compound, symmetry, system, theory, remark, result
Ti₃Pd₅, "P4/mmm, No. 123", +0.8% (110) biaxial strain, GGA-PBEsol, -, lowest Γ-point phonon frequency excluding acoustic modes (imaginary reported as negative) 64.00 cm-1
TiVMo2O6, R3, +1.2% biaxial strain in the (0001) plane, r²SCAN, doubtful, lowest Γ-point phonon frequency excluding acoustic modes (imaginary reported as negative) 103.2 cm-1
SrLi2GeS2Se2, C2, -1% biaxial strain in the (001) plane, r²SCAN, -, lowest Γ-point phonon frequency excluding acoustic modes (imaginary reported as negative) 86.60 cm-1; mean electronic dielectric constant ε∞ 4.941; mean long-wavelength refractive index 2.223
NbTa₂C₂, "R3̄m, No. 166", -, PET-OMAD-S (machine-learned potential), -, lowest Γ-point phonon frequency excluding acoustic modes (imaginary reported as negative) 88.20 cm-1
Hg2GeSiAs4, I-4, -, r²SCAN, -, lowest Γ-point phonon frequency excluding acoustic modes (imaginary reported as negative) 25.96 cm-1
CsKNa2Se2, P4mm, -, PET-OMat-S (machine-learned potential), -, lowest Γ-point phonon frequency excluding acoustic modes (imaginary reported as negative) 57.24 cm-1
ZrHfS₃Te, "P3m1, No. 156", +0.5% (0001) biaxial strain, r²SCAN+rVV10, -, lowest Γ-point phonon frequency excluding acoustic modes (imaginary reported as negative) 18.39 cm-1
Ce4Mn4SiGe3, I4mm, at 10 GPa, GGA-PBEsol, -, lowest Γ-point phonon frequency excluding acoustic modes (imaginary reported as negative) 64.04 cm-1
ZnTlAlSe₃Te, "P1, No. 1", -, r²SCAN, -, lowest Γ-point phonon frequency excluding acoustic modes (imaginary reported as negative) 56.26 cm-1
AuCu₂Zn, "P4/mmm, No. 123", -, GGA-PBEsol, -, lowest Γ-point phonon frequency excluding acoustic modes (imaginary reported as negative) 106.8 cm-1
Nb4Si3GeS4, I-42m, -, r²SCAN+D3(BJ), -, lowest Γ-point phonon frequency excluding acoustic modes (imaginary reported as negative) 102.8 cm-1
Ni₂In₂Sb, "P3̄m1, No. 164", same cell size and shape as Au₂In₂Sb, r²SCAN, -, lowest Γ-point phonon frequency excluding acoustic modes (imaginary reported as negative) 27.45 cm-1
CuAlSe₂, "P4₂/m, No. 84", +0.75% (001) biaxial strain, GGA-PBEsol, -, lowest Γ-point phonon frequency excluding acoustic modes (imaginary reported as negative) 37.42 cm-1
Cu3N, Pm-3m, +2.4% biaxial strain in the (110) plane, GGA-PBEsol, -, lowest Γ-point phonon frequency excluding acoustic modes (imaginary reported as negative) 80.17 cm-1
RuPt, "P4/mmm, No. 123", same cell size and shape as FePt, GGA-PBEsol, -, lowest Γ-point phonon frequency excluding acoustic modes (imaginary reported as negative) 191.0 cm-1
KBC, "P6₃/mmc, No. 194", -, DFT-LDA, -, lowest Γ-point phonon frequency excluding acoustic modes (imaginary reported as negative) 105.1 cm-1
GaAlNP, R3m, at 2 GPa, GGA-PBEsol, -, lowest Γ-point phonon frequency excluding acoustic modes (imaginary reported as negative) 114.0 cm-1
VPbO₂, "R3̄m, No. 166", uniaxial strain ε = +1% along [11̄00], r²SCAN, -, lowest Γ-point phonon frequency excluding acoustic modes (imaginary reported as negative) 27.97 cm-1
Ge₂STe, "Cm, No. 8", +1.5% (100) biaxial strain, GGA-PBEsol, -, lowest Γ-point phonon frequency excluding acoustic modes (imaginary reported as negative) 21.92 cm-1
WRu₃Al₂, "P4/mmm, No. 123", +2% (100) biaxial strain, HSE, -, lowest Γ-point phonon frequency excluding acoustic modes (imaginary reported as negative) 106.2 cm-1
La2FeScSe6, Fm-3m, -, MACE-MPA-0 (machine-learned potential), -, lowest Γ-point phonon frequency excluding acoustic modes (imaginary reported as negative) -108.3 cm-1
BeCu₂BrCl₃, "Cm, No. 8", -0.8% (010) biaxial strain, GGA-PBEsol, -, lowest Γ-point phonon frequency excluding acoustic modes (imaginary reported as negative) 55.37 cm-1
Cs₂Li₃I₅, "C2/m, No. 12", -, PET-MAD-S 1.6 (machine-learned potential), -, lowest Γ-point phonon frequency excluding acoustic modes (imaginary reported as negative) 27.65 cm-1
Cu₂InGaSe₂Te₂, "C2, No. 5", -3% (001) biaxial strain, r²SCAN, -, lowest Γ-point phonon frequency excluding acoustic modes (imaginary reported as negative) 51.76 cm-1
Cs2Cd2PBi, P4mm, -, DFT-LDA, -, lowest Γ-point phonon frequency excluding acoustic modes (imaginary reported as negative) 45.51 cm-1
TiNi5, Cmmm, -, HSE03, -, lowest Γ-point phonon frequency excluding acoustic modes (imaginary reported as negative) 174.7 cm-1
InAlB2P4, Pmm2, -, DFT-LDA, -, lowest Γ-point phonon frequency excluding acoustic modes (imaginary reported as negative) 82.77 cm-1
MgCdZn₃S₅, "R3m, No. 160", "(0001)-plane biaxial strain: +2%, cell clamped out of plane", r²SCAN, -, lowest Γ-point phonon frequency excluding acoustic modes (imaginary reported as negative) 37.32 cm-1; mean electronic dielectric constant ε∞ 5.076; mean long-wavelength refractive index 2.253; optical anisotropy Δn (ne − no) -0.029
YSc₂GaN₄, "Pmmm, No. 47", -, PET-OMAD-S (machine-learned potential), -, lowest Γ-point phonon frequency excluding acoustic modes (imaginary reported as negative) -97.52 cm-1
hexagonal K₃Bi, "P6₃/mmc, No. 194", at a pressure of 2 GPa, r²SCAN, -, lowest Γ-point phonon frequency excluding acoustic modes (imaginary reported as negative) 32.70 cm-1
ZnHg₃Se₄, "I4̄2m, No. 121", -, r²SCAN, -, "lowest Γ-point phonon frequency excluding acoustic modes (imaginary reported as negative) 19.91 cm-1; κl,avg (300 K) 0.635 W m-1 K-1; basal-plane (⊥ c) lattice thermal conductivity at room temperature 0.668 W m-1 K-1; lattice thermal conductivity parallel to c (300 K) 0.569 W m-1 K-1; directionally averaged lattice thermal conductivity at room temperature without isotope scattering 0.635 W m-1 K-1"
InGa3As4, I-42m, at 6 GPa, GGA-PBEsol, -, lowest Γ-point phonon frequency excluding acoustic modes (imaginary reported as negative) 52.14 cm-1